First-principles data

With r2SCAN+rVV10 with HSE06 band edges, we obtain for selenium-site fluorine in In2Se3 (Cc, #9) (Wyckoff site 4a, x = 0.12, y = 0.42, z = 0.35) a unpaired electrons (charge +1) of 0.00, a unpaired electrons (charge 0) of 1 and a unpaired electrons (charge -1) of 0.00.